{"formula": "chalcopyrite lithium gallium telluride", "xc": "HSE06+D3", "net magnetisation per formula unit [Bohr magnetons]": 0.00}
{"formula": "Li2Mg4O5", "sg": "P-3m1", "xc": "HSE06 hybrid DFT", "net magnetisation per formula unit [Bohr magnetons]": 0.00}